Calculated properties

When BaCuP (space group P213) is calculated with DFT-r2SCAN, the mean Bader basin volume (Ba) is 26.5 Å³, the mean Bader basin volume (Cu) is 17.0 Å³ and the mean Bader basin volume (P) is 25.7 Å³. When PbAgK2Br5 (space group Cmc2_1, No. 36) is calculated with r2SCAN+rVV10, the mean Bader basin volume (K) is 21.8 Å³, the mean Bader basin volume (Ag) is 23.5 Å³, the mean Bader basin volume (Pb) is 25.2 Å³ and the mean Bader basin volume (Br) is 38.4 Å³. We ran DFT-r2SCAN on BiHf4SbP2 (space group P-6m2, No. 187) and found that its mean Bader basin volume (Hf) is 14.6 Å³, its mean Bader basin volume (Bi) is 32.0 Å³, its mean Bader basin volume (Sb) is 30.5 Å³ and its mean Bader basin volume (P) is 23.2 Å³. We ran DFT-r2SCAN on Ni4Sc3Ge2Si2 (space group Immm, No. 71) and found that its mean Bader basin volume (Sc) is 10.6 Å³, its mean Bader basin volume (Ni) is 14.1 Å³, its mean Bader basin volume (Ge) is 16.4 Å³ and its mean Bader basin volume (Si) is 19.9 Å³. We ran DFT-r2SCAN on SrAu6Ge2 (space group C2/m) and found that its mean Bader basin volume (Sr) is 18.3 Å³, its mean Bader basin volume (Au) is 22.8 Å³ and its mean Bader basin volume (Ge) is 16.3 Å³. When GaAuPd2 (space group Fmmm, No. 69) is calculated with DFT-r2SCAN, the mean Bader basin volume (Pd) is 15.8 Å³, the mean Bader basin volume (Au) is 17.9 Å³ and the mean Bader basin volume (Ga) is 11.8 Å³. We ran DFT-r2SCAN on GaRhMgSc (space group F-43m, No. 216) and found that its mean Bader basin volume (Sc) is 10.8 Å³, its mean Bader basin volume (Mg) is 5.6 Å³, its mean Bader basin volume (Rh) is 27.4 Å³ and its mean Bader basin volume (Ga) is 23.2 Å³. We ran DFT-r2SCAN on Pd2ZrSi2 (space group Cmc2_1, No. 36) and found that its mean Bader basin volume (Zr) is 14.8 Å³, its mean Bader basin volume (Pd) is 17.9 Å³ and its mean Bader basin volume (Si) is 14.2 Å³. When FePbTlF6 (space group P3, No. 143) is calculated with r2SCAN+U, the mean Bader basin volume (Tl) is 26.3 Å³, the mean Bader basin volume (Pb) is 22.6 Å³, the mean Bader basin volume (Fe) is 7.3 Å³ and the mean Bader basin volume (F) is 14.3 Å³. When Ba3LuYS6 (space group R-3c) is calculated with r2SCAN+rVV10, the mean Bader basin volume (Ba) is 26.6 Å³, the mean Bader basin volume (Lu) is 13.1 Å³, the mean Bader basin volume (Y) is 15.5 Å³ and the mean Bader basin volume (S) is 31.4 Å³. When Hf6CoGe2 (space group P-62m) is calculated with DFT-r2SCAN, the mean Bader basin volume (Hf) is 16.9 Å³, the mean Bader basin volume (Co) is 19.9 Å³ and the mean Bader basin volume (Ge) is 24.0 Å³. We ran r2SCAN+rVV10 on BiBa4Br3 (space group Cmmm, No. 65) and found that its mean Bader basin volume (Ba) is 31.7 Å³, its mean Bader basin volume (Bi) is 58.6 Å³ and its mean Bader basin volume (Br) is 40.8 Å³. When MnCa4N4 (space group Pnma, No. 62) is calculated with DFT-r2SCAN, the mean Bader basin volume (Ca) is 13.5 Å³, the mean Bader basin volume (Mn) is 14.5 Å³ and the mean Bader basin volume (N) is 19.5 Å³. When Zn9Cu3Ti (space group C2/m, No. 12) is calculated with DFT-r2SCAN, the mean Bader basin volume (Ti) is 12.8 Å³, the mean Bader basin volume (Cu) is 12.9 Å³ and the mean Bader basin volume (Zn) is 14.0 Å³. We ran DFT-r2SCAN on Nb3Ta4Hf (space group P4/mmm, No. 123) and found that its mean Bader basin volume (Hf) is 15.9 Å³, its mean Bader basin volume (Ta) is 19.9 Å³ and its mean Bader basin volume (Nb) is 17.6 Å³. We ran DFT-r2SCAN on ZnLa7 (space group Fm-3m, No. 225) and found that its mean Bader basin volume (La) is 32.9 Å³ and its mean Bader basin volume (Zn) is 33.6 Å³. When Pa2O2Se (space group P-3m1, No. 164) is calculated with DFT-r2SCAN, the mean Bader basin volume (Pa) is 19.9 Å³, the mean Bader basin volume (O) is 11.5 Å³ and the mean Bader basin volume (Se) is 26.7 Å³. We ran r2SCAN+rVV10 on UAgTlTe3 (space group Cmcm, No. 63) and found that its mean Bader basin volume (Tl) is 30.8 Å³, its mean Bader basin volume (Ag) is 21.6 Å³, its mean Bader basin volume (U) is 22.5 Å³ and its mean Bader basin volume (Te) is 38.2 Å³. When Ni3Sb5Te (space group P2/m, No. 10) is calculated with DFT-r2SCAN, the mean Bader basin volume (Ni) is 13.9 Å³, the mean Bader basin volume (Sb) is 24.9 Å³ and the mean Bader basin volume (Te) is 26.9 Å³. When InCu5Ca (space group I-4m2, No. 119) is calculated with DFT-r2SCAN, the mean Bader basin volume (Ca) is 12.9 Å³, the mean Bader basin volume (Cu) is 15.6 Å³ and the mean Bader basin volume (In) is 18.1 Å³. When GaZnCa (space group P6_3/mmc, No. 194) is calculated with DFT-r2SCAN, the mean Bader basin volume (Ca) is 14.2 Å³, the mean Bader basin volume (Zn) is 22.7 Å³ and the mean Bader basin volume (Ga) is 26.7 Å³. We ran r2SCAN+rVV10 on Nb3SIBr3Cl3 (space group P3m1, No. 156) and found that its mean Bader basin volume (Nb) is 13.6 Å³, its mean Bader basin volume (S) is 25.8 Å³, its mean Bader basin volume (I) is 36.2 Å³, its mean Bader basin volume (Br) is 31.1 Å³ and its mean Bader basin volume (Cl) is 26.4 Å³. We ran DFT-r2SCAN on Y2Cu2In (space group P4/mbm) and found that its mean Bader basin volume (Y) is 16.3 Å³, its mean Bader basin volume (Cu) is 21.6 Å³ and its mean Bader basin volume (In) is 29.6 Å³. When YNaK2Br6 (space group P2_1/c, No. 14) is calculated with r2SCAN+rVV10, the mean Bader basin volume (K) is 21.9 Å³, the mean Bader basin volume (Na) is 9.4 Å³, the mean Bader basin volume (Y) is 14.6 Å³ and the mean Bader basin volume (Br) is 41.9 Å³. We ran DFT-r2SCAN on ZrPdPt2 (space group P4/mmm) and found that its mean Bader basin volume (Zr) is 11.8 Å³, its mean Bader basin volume (Pd) is 15.7 Å³ and its mean Bader basin volume (Pt) is 18.6 Å³. We ran r2SCAN+U+rVV10 on GaFeCl6 (space group Cm, No. 8) and found that its mean Bader basin volume (Fe) is 11.2 Å³, its mean Bader basin volume (Ga) is 10.9 Å³ and its mean Bader basin volume (Cl) is 32.9 Å³. We ran DFT-r2SCAN on ZnSr3Ge3 (space group C2/m, No. 12) and found that its mean Bader basin volume (Sr) is 20.8 Å³, its mean Bader basin volume (Zn) is 20.6 Å³ and its mean Bader basin volume (Ge) is 33.5 Å³. We ran DFT-r2SCAN on PtPO5H (space group P-1, No. 2) and found that its mean Bader basin volume (Pt) is 12.3 Å³, its mean Bader basin volume (H) is 1.5 Å³, its mean Bader basin volume (P) is 2.8 Å³ and its mean Bader basin volume (O) is 13.5 Å³. When Na2BaV2O7 (space group R32) is calculated with DFT-r2SCAN, the mean Bader basin volume (Na) is 9.8 Å³, the mean Bader basin volume (Ba) is 26.9 Å³, the mean Bader basin volume (V) is 7.9 Å³ and the mean Bader basin volume (O) is 20.8 Å³. We ran DFT-r2SCAN on Ga3Zn4MgY2 (space group P-4m2, No. 115) and found that its mean Bader basin volume (Y) is 17.1 Å³, its mean Bader basin volume (Mg) is 6.4 Å³, its mean Bader basin volume (Zn) is 20.0 Å³ and its mean Bader basin volume (Ga) is 21.5 Å³. We ran DFT-r2SCAN on Hg3KRb2F12 (space group C2/m, No. 12) and found that its mean Bader basin volume (Rb) is 27.2 Å³, its mean Bader basin volume (K) is 19.3 Å³, its mean Bader basin volume (Hg) is 17.1 Å³ and its mean Bader basin volume (F) is 16.5 Å³. When NiTa14 (space group P4_2/mnm, No. 136) is calculated with DFT-r2SCAN, the mean Bader basin volume (Ta) is 18.0 Å³ and the mean Bader basin volume (Ni) is 16.0 Å³.